First-principles data

Formula, Symmetry, Functional, Result
MgCd4Se2Te3, "R3m, no. 160", AM05, conventional cell volume (hexagonal axes) 960.5 Å³; number of atoms in the cell 30; volume per atom 32.02 Å³
HfZr2Se6, "P-31m, no. 162", BEEF-vdW, conventional cell volume 250.4 Å³; number of formula units Z 1